A neutral vanadium-on-zinc antisite defect in Hf<sub>2</sub>VZn (P4/mmm, #123) (supercell size: 32 atoms, reference: pure elements) was studied in r²SCAN (remark: doubtful: the cells may be in different spin or electronic states, so their differences needn't come from the stated change), where its formation energy equals -2.01 eV.
Within r2SCAN+rVV10, the Li<sub>3</sub>La<sub>4</sub>Bi<sub>8</sub> (114) surface (P-4m2, #115) is found to have a surface energy of 0.80 J/m2.
Zr<sub>2</sub>Ag<sub>2</sub>GeSiAs<sub>2</sub> (P-4m2, #115) was studied in r²SCAN, where its colour CIELAB (L*) equals 75, its colour CIELAB (a*) equals 0.00, its colour CIELAB (b*) equals 2 and its colour CIELAB (C*) equals 2.
Hole carriers in SrCaZnSbP (Cmc2<sub>1</sub>, #36) was studied in r2SCAN + spin-orbit coupling (remark: The undoped crystal's own electrons and holes change the coefficient by 10 μV/K or more up to 10¹⁸ per cm³ at 600 K and up to 10¹⁹ at 900 K, and the second set's often at heavier doping and lower temperature too. Those values hang on the gap, and on giving electrons and holes the same relaxation time. r2SCAN usually makes a gap too narrow. HSE06 gives these bands a gap of 0.61 eV), where its Seebeck coefficient at 300 K (doping 1e+18 per cm³) equals 342 μV/K, its Seebeck coefficient at 300 K (doping 1e+19 per cm³) equals 158 μV/K and its Seebeck coefficient at 300 K (doping 1e+20 per cm³) equals 49 μV/K.
NiPt<sub>4</sub>Ag (P4/mmm, #123) was studied in r²SCAN, where its magnetisation equals 0.24 T and its spin polarisation at Fermi level equals -27 %.
Within HSE06, Ca on Hf's site next to Y on Hf's site in monoclinic HfO2 (P21/c) (remark: the host may rearrange around Ca_Hf–Y_Hf(0); the host may rearrange around Ca_Hf–Y_Hf(-1)) is found to have a transition level above valence band (0/-1) of 0.78 eV and a transition level below conduction band (0/-1) of 4.90 eV.
Within r2SCAN+D3(BJ), La<sub>3</sub>Al<sub>15</sub>Si<sub>5</sub>O<sub>37</sub> (Cc, #9) (remark: doubtful: the cell isn't fully relaxed) is found to have a volume of 10.0 Å³/atom.
Zn<sub>2</sub>GaSiAs<sub>4</sub> (I-42m, #121) was studied in r²SCAN, where its states at the Fermi level per eV per atom of its element (Zn 3d) equals 0.041, its states at the Fermi level per eV per atom of its element (Ga 4s) equals 0.004, its states at the Fermi level per eV per atom of its element (Ga 4p) equals 0.041, its states at the Fermi level per eV per atom of its element (Si 3p) equals 0.038, its states at the Fermi level per eV per atom of its element (As 4s) equals 0.006 and its states at the Fermi level per eV per atom of its element (As 4p) equals 0.63.
Within r²SCAN, K<sub>2</sub>CuH<sub>2</sub>F<sub>8</sub> (P2<sub>1</sub>/c, #14) is found to have a site moments (Cu) of 0.56 μB.
Sr<sub>2</sub>CuAgSb<sub>2</sub> (P-6m2, #187) was studied in r2SCAN+rVV10, where its states at Fermi level with spin-orbit coupling equals 0.015 per eV per atom.
Within r²SCAN, the YHfRu<sub>2</sub> (100) surface (P4/mmm, #123) (terminated by half a plane of YHf over 2 Ru) is found to have a surface energy of 2.55 J/m2.
The (010) surface of Tl2ZrSe3 (P21/m) (4.0 Å film) was studied in r2SCAN+rVV10 (remark: doubtful: it includes the strain energy of another functional's geometry), where its surface energy equals 0.38 J/m2.
CoPd12Au3 (P4/mmm) was studied in r²SCAN, where its mean Bader basin volume (Co) equals 11.0 Å³, its mean Bader basin volume (Pd) equals 15.1 Å³ and its mean Bader basin volume (Au) equals 17.2 Å³.
Na2SiSeO6 (R3) (on the lattice of Na2SiTeO6) was studied in r2SCAN+D3(BJ), where its lowest optical phonon at the zone centre (negative if imaginary) equals 193.4 cm⁻¹, its mean electronic relative permittivity equals 3.187, its long-wavelength refractive index (mean over directions) equals 1.785 and its birefringence (extraordinary less ordinary index) equals -0.255.
Within r²SCAN, KLaSi (P-1) is found to have a formation energy of -0.50 eV/atom.
A nitrogen interstitial defect (N<sub>i</sub>) in diamond cubic Si was studied in r2SCAN with HSE06 band edges, where its zero phonon line (electron capture at charge +1) equals 0.62 eV, its relaxation energy (electron capture at charge +1) equals 0.28 eV, its mean phonon energy (electron capture at charge +1) equals 21 meV, its lower bound on the Huang Rhys factor (electron capture at charge +1) equals 13.3, its classical barrier to nonradiative capture (electron capture at charge +1) equals 0.10 eV and its emission peak if radiative (electron capture at charge +1) equals 0.34 eV.
Within r²SCAN, an antimony dopant on a germanium site (Sb<sub>Ge</sub>) (3-fold site) in Hf<sub>2</sub>Ge<sub>3</sub>SiN<sub>8</sub> (Cm, #8) (1 in every 6 substituted) is found to have a substitution energy of 2.00 eV.
Zn<sub>2</sub>CrS<sub>4</sub> (I-42m, #121) was studied in r2SCAN+rVV10, where its calculated band gap equals 1.01 eV.
Within r2SCAN+U, Ca<sub>2</sub>FePtO<sub>6</sub> (C2/m, #12) is found to have an elastic constant (C11) of 260 GPa, an elastic constant (C12) of 119 GPa, an elastic constant (C13) of 155 GPa, an elastic constant (C22) of 255 GPa, an elastic constant (C23) of 112 GPa and an elastic constant (C33) of 279 GPa.
Sr<sub>3</sub>Pd<sub>7</sub>B<sub>2</sub> (R-3m, #166) was studied in r²SCAN, where its plasma energy equals 2.7 eV, its root mean square Fermi speed equals 0.48 ×10⁶ m/s, its states of both spins at Fermi level equals 0.22 per eV per atom, its electron phonon coupling lambda equals 0.16, its transport electron phonon coupling equals 0.15 and its phonon energy below which half of the transport coupling lies equals 15 meV.
Within r²SCAN, NiB on ZnO(0001) is found to have an interface energy of 1.22 J/m².
PbSnVCl<sub>6</sub> (P-31c, #163) was studied in r2SCAN+U+rVV10, where its field gradient Vzz (Pb) equals 8.44 ×10²¹ V/m², its field gradient's asymmetry (Pb) equals 0.00, its field gradient Vzz (Sn) equals 1.06 ×10²¹ V/m², its field gradient's asymmetry (Sn) equals 0.00, its field gradient Vzz (V) equals 0.019 ×10²¹ V/m² and its field gradient's asymmetry (V) equals 0.00.
Within r²SCAN, Ba<sub>2</sub>SrSbO<sub>6</sub> (Fm-3m, #225) is found to have a mean Bader charge (Ba) of 1.61 e, a mean Bader charge (Sr) of 1.58 e, a mean Bader charge (Sb) of 3.06 e and a mean Bader charge (O) of -1.31 e.
The indium–oxygen complex (In<sub>Ga</sub>–O<sub>As</sub>) in ZB GaAs was studied in HSE06 (remark: shallow levels aren't counted), where its highest stable charge equals 1 e and its lowest stable charge equals -1 e.
Within r2SCAN+U, Mn<sub>2</sub>SnF<sub>8</sub> (C2/m, #12) is found to have a shear modulus of 23.9 GPa, a Young's modulus of 63.5 GPa, a Poisson ratio of 0.33, a density of 4.54 g/cm³, a hydrostatic bulk modulus of 49.5 GPa and a universal anisotropy index of 2.9.
Within r2SCAN+U, Na<sub>2</sub>FeF<sub>5</sub> (C2/c, #15) is found to have a rms displacement at 298 K (F, a) of 0.141 Å, a rms displacement at 298 K (F, b) of 0.132 Å and a rms displacement at 298 K (F, c) of 0.142 Å.
Within r²SCAN, Rb<sub>2</sub>PtF<sub>6</sub> (P-3m1, #164) is found to have a percent change of axes for 1 percent of volume (a) of 0.27 and a percent change of axes for 1 percent of volume (c) of 0.46.
R-3c LaAlO3(10-11) on P42/mnm TiO2(101), fit 2 was studied in r2SCAN+rVV10 with HSE06 band edges, where its valence offset (film less substrate) equals -0.832 eV and its conduction offset (film less substrate) equals 1.04 eV.
AgGaAl<sub>4</sub>S<sub>8</sub> (F-43m, #216) was studied in r²SCAN, where its volume equals 18.6 Å³/atom.
CdTl<sub>4</sub>P<sub>4</sub>S (R3m, #160) (in the CdIn<sub>4</sub>P<sub>4</sub>S lattice) was studied in r²SCAN (remark: without LO-TO splitting), where its highest zone-center phonon equals 330 cm-1.
Within r²SCAN, Hf<sub>2</sub>ZrRh<sub>3</sub> (P-3m1, #164) is found to have a plasma frequency of 4.48 eV, a rms Fermi velocity of 4.20 ×10⁵ m/s, a resistivity times mean free path of 11.0 ×10⁻¹⁶ Ω m², a lowest plasma frequency of 4.24 eV, a highest plasma frequency of 4.93 eV and a resistivity times mean free path along best axis of 9.28 ×10⁻¹⁶ Ω m².
orthorhombic antiperovskite Ca<sub>3</sub>GeO (Pnma, #62) (absolute temperature 300 K) was studied in r²SCAN, where its median free path (heat carriers) equals 3.6 nm, its median speed (heat carriers) equals 2.2 km/s and its median lifetime (heat carriers) equals 1.8 ps.